## Nb3Ge(110) [Pm-3n]/Au(110) [Fm-3m] junction
r2SCAN+rVV10 results
W_sep: 4.25 J/m^2
shortest interfacial contact distance: 2.71 Å
work function difference (Nb3Ge minus Au): -1.32 eV

## TiSi(110) [Pnma]/Bi(01-12) [R-3m] junction
r2SCAN+rVV10 results
W_sep: 1.18 J/m^2
shortest interfacial contact distance: 2.72 Å
work function difference (TiSi minus Bi): 0.28 eV